Computed values

| Compound | Symmetry | System | Functional | Remark | Result |
|---|---|---|---|---|---|
| Zr3Fe5Co3Al | R3m | - | r2SCAN | - | volume 14.0 Å³/atom |
| Ti4Ir2N | Fd-3m | - | r2SCAN | - | states at Fermi level with spin-orbit coupling 0.82 per eV per atom; cohesive energy with spin-orbit coupling 6.36 eV/atom |
| Ag2HgSiS4 | I-42m | P on Si's site | HSE06 | - | transition level above valence band (+1/0) 1.51 eV; transition level below conduction band (+1/0) 0.02 eV |
| monoclinic CuIrS$_2$ | P2$_1$/m, No. 11 | - | PBEsol | - | shortest distance between two atoms 2.146 Å |
| tetragonal O$_5$ReY$_2$ | I4/m, No. 87 | - | r2SCAN | - | energy above hull 13 meV/atom; cohesive energy 6.82 eV/atom; density 7.04 g/cm³; formation energy with spin-orbit coupling -3.064 eV/atom |
| tetragonal Ag$_2$CaGe$_2$ | I4/mmm, No. 139 | [110] axis strained uniaxially by -2% | revTPSS | - | density of states within about 0.2 eV of the Fermi level 0.298 states/eV per atom |
| NaScGe2O6 | C2/c | - | r2SCAN | - | electrons per atom (filled shells, O 2p) 5.0; band centre from the valence band top (filled shells, O 2p) -1.94 eV |
| c-In$_2$O$_3$ | - | Ti–Zn complex (Ti$_\text{In}$–Zn$_\text{In}$) | PBE0 | the host may rearrange around Ti_In–Zn_In(+2) | transition level above valence band (+2/+1) 0.61 eV |
| orthorhombic AgBaGdS$_3$ | Cmcm, No. 63 | T/K = 600 | r²SCAN+rVV10 | - | lattice thermal conductivity 1.0 W/(m K); isotopically pure lattice thermal conductivity 1.0 W/(m K); lattice thermal conductivity in 100 nm grains 0.88 W/(m K); lattice thermal diffusivity 0.62 mm²/s; isochoric heat capacity 1.68 MJ/(m³ K); heat capacity weighted anharmonic linewidth percent of frequency 5.2 |
| Sc2MgHfRh4 | R-3m | - | r2SCAN | - | shear modulus 70.0 GPa; Young's modulus 183 GPa; Poisson ratio 0.30; density 8.99 g/cm³; hydrostatic bulk modulus 156 GPa; universal anisotropy index 0.01 |
| monoclinic NaO$_4$PZn | P2$_1$/c, No. 14 | native O interstitial, growth conditions giving the lowest defect formation energy | r²SCAN with HSE06 band edges | - | formation energy with Fermi level in mid gap 2.80 eV |
| tetragonal CdGeN$_2$ | I$\bar{4}$2d, No. 122 | In atom occupying a Cd lattice site | HSE06 | - | transition level above valence band (+1/0) 2.01 eV; transition level below conduction band (+1/0) 0.02 eV |
| monoclinic N$_3$Nd$_2$Zr$_3$ | P2/c, No. 13 | - | r2SCAN | - | density 7.22 g/cm³; energy above competing phases 49 meV/atom; states at Fermi level 0.58 per eV per atom |
| cubic MgPd$_6$Pt | Fm$\bar{3}$m, No. 225 | - | r2SCAN | - | states at the Fermi level per eV per atom of its element (Pd 4d) 1.41; states at the Fermi level per eV per atom of its element (Pt 5d) 1.70 |
| triclinic As$_{16}$Hg$_3$Mg | P1, No. 1 | temperature: 600, bands: hse06, carriers: holes, doping: 19 | perturbation theory (r²SCAN) | - | electronic permittivity, as AMSET was given it 14.3 |
| tetragonal BaNd$_2$S$_5$Zn | I4/mcm, No. 140 | - | r2SCAN | - | bulk over shear modulus 1.81; longitudinal sound speed 4.79 km/s; transverse sound speed 2.70 km/s; mean sound speed 3.00 km/s; Debye temperature 312 K; minimum lattice thermal conductivity 0.69 W/(m K) |